DFT results

Compound  Symmetry  Functional  Remark  Result
PtS8Ti3  R-3m, #166  HSE12s  -  theoretical band-gap energy 0.86 eV
CuInSn  R-3m  PBEsol  without LO-TO splitting  highest Γ-point phonon frequency 160 1/cm